Computed values

monoclinic MnZrSe3 [P2_1/m] was studied in r2SCAN+rVV10, where its shortest Mn–Se distance equals 2.57 Å and its shortest Zr–Se distance equals 2.65 Å. Within r2SCAN+rVV10, rhombohedral Cs4U3PuS8 [R-3m] is found to have a shortest U–S distance of 2.82 Å, a shortest Pu–S distance of 2.84 Å and a shortest Cs–S distance of 3.47 Å. cubic Ca12AgZn6 [Im-3] was studied in r²SCAN, where its nearest-neighbour Zn–Zn distance equals 2.51 Å, its shortest Ca–Zn distance equals 2.98 Å and its shortest Ca–Ag distance equals 3.63 Å. Within r2SCAN+rVV10, Na2SnSiS4 [Pmn21] is found to have a shortest Si–S distance of 2.12 Å, a shortest Sn–S distance of 2.50 Å and a shortest Na–S distance of 2.69 Å. τ-Zr(HPO4)2 was studied in r²SCAN, where its shortest H–O distance equals 0.97 Å, its shortest P–O distance equals 1.51 Å and its shortest Zr–O distance equals 2.07 Å. monoclinic Cu2Au5Ga2 [C2/m] was studied in r²SCAN, where its shortest Au–Ga distance equals 2.62 Å and its shortest Cu–Au distance equals 2.64 Å. Within r²SCAN, SrIn2Ga [Amm2] is found to have a nearest-neighbour Ga–Ga distance of 2.81 Å, a shortest In–Ga distance of 2.86 Å, a nearest-neighbour In–In distance of 2.98 Å, a shortest Sr–In distance of 3.29 Å and a shortest Sr–Ga distance of 3.35 Å.